Li4Fe5MoO10 (lithium iron molybdenum oxide) (space group P1, triclinic); r²SCAN; unit cell volume (Z = 1): 183.4 Å³
Sc2Te2S (space group Ibca, orthorhombic); r²SCAN+rVV10; unit cell volume: 2188 Å³; number of formula units Z: 16
BaPt4Al intermetallic (space group F-43m, cubic); optB86b-vdW; unit cell volume: 460.8 Å³; number of atoms in the cell: 24
C2CdN2 (space group P4_2/mnm, tetragonal); HSE06+D3; unit cell volume (10 atoms): 192.7 Å³
Rb2NaMnO4 (rubidium sodium manganese oxide) (space group P2_1/m, monoclinic); GGA-PBE; unit cell volume (16 atoms): 292.2 Å³
NbRh intermetallic (space group P4/mmm, tetragonal); LAK; unit cell volume: 33.12 Å³; number of atoms in the cell: 2
Al3B5As8 (space group Pm, monoclinic); r²SCAN+rVV10; unit cell volume: 269.6 Å³; number of atoms in the cell: 16
ZrAu2Al (space group P63/mmc); SOGGA; unit cell volume: 143.7 Å³; number of formula units Z: 2; volume per atom: 17.96 Å³
PtNi3Si4 (platinum nickel silicide) (space group Pm, monoclinic); SevenNet-l3i5 (machine-learned potential); unit cell volume: 103.5 Å³; number of atoms in the cell: 8
Sr2Ca3V3O13 (strontium calcium vanadium oxide) (space group P-6, hexagonal); r²SCAN+U; unit cell volume: 605.6 Å³; number of atoms in the cell: 42
Ra3SnS4 (radium tin sulfide) (space group Cmc2_1, orthorhombic); r²SCAN+rVV10; unit cell volume: 1033 Å³; number of atoms in the cell: 32
LaY3Ru (space group P-1); r²SCAN; unit cell volume: 309.4 Å³; number of atoms in the cell: 10
Hg3Te2S (space group P-3m1, trigonal); r²SCAN; unit cell volume (6 atoms): 155.3 Å³; volume per atom: 25.88 Å³
AuGeTe (space group P3m1); r²SCAN+rVV10; unit cell volume: 67.17 Å³; number of formula units Z: 1; volume per atom: 22.39 Å³
Zr2Cu4Zn5 (space group Fmmm); r²SCAN; unit cell volume (Z = 4): 668.8 Å³; volume per atom: 15.20 Å³
Sr2LaAgF8 (strontium lanthanum silver fluoride) (space group I4/mmm, tetragonal); PET-MAD-S 1.6+D3(BJ) (machine-learned potential); unit cell volume (Z = 2): 379.9 Å³; volume per atom: 15.83 Å³
PtSi2 (space group Fm-3m); r²SCAN; unit cell volume (12 atoms): 191.6 Å³
Zr7GeV16O56 (space group R-3, rhombohedral); r²SCAN; unit cell volume (hexagonal axes, 240 atoms): 4066 Å³; volume per atom: 16.94 Å³
AlB2-type VB2; SevenNet-0 (machine-learned potential); unit cell volume (3 atoms): 23.59 Å³
SiO2 (space group C2/c); BKS (force field) (remark: doubtful: it relaxed to a cell whose proportions differ from the given one's by over 8%); unit cell volume (24 atoms): 317.2 Å³
Ti3Nb2V2N7 (titanium niobium vanadium nitride) (space group R3m, rhombohedral); GGA-PBEsol; unit cell volume (hexagonal axes, Z = 3): 395.1 Å³
Zn8OsTa7O28 (zinc osmium tantalum oxide) (space group P1, triclinic); r²SCAN; unit cell volume: 544.7 Å³; number of formula units Z: 1
LaTi2Al20 (space group Fd-3m); r²SCAN; unit cell volume (Z = 8): 3137 Å³
Mo3Se2S2 (space group C2/m, monoclinic); MACE-MPA-0 (machine-learned potential); unit cell volume: 244.9 Å³; number of formula units Z: 2
TmCr4Zn8 intermetallic (space group I4/mmm, tetragonal); GGA-PBE; unit cell volume: 398.6 Å³; number of atoms in the cell: 26
ScGa2CrO6 (space group R3); GGA-PBEsol; unit cell volume (hexagonal axes, 30 atoms): 304.6 Å³; volume per atom: 10.15 Å³
LaIrSn3 intermetallic (space group Pmn2_1, orthorhombic); r²SCAN; unit cell volume: 257.1 Å³; number of atoms in the cell: 10
Fe5Si (space group P-62m); r²SCAN (remark: doubtful); unit cell volume (Z = 1): 70.34 Å³
HgPbSSe (space group R3m, rhombohedral); GGA-PBEsol; unit cell volume (hexagonal axes): 289.9 Å³; number of formula units Z: 3
RuAs4 (ruthenium arsenide) (space group C222_1, orthorhombic); SevenNet-l3i5 (machine-learned potential); unit cell volume: 387.5 Å³; number of atoms in the cell: 20; volume per atom: 19.38 Å³
Tl2UZrO6 (thallium uranium zirconium oxide) (space group Fm-3m, cubic); r²SCAN; unit cell volume: 603.6 Å³; number of formula units Z: 4
RbAgCuS2 (space group I-4m2); r²SCAN; unit cell volume: 223.5 Å³; number of formula units Z: 2; volume per atom: 22.35 Å³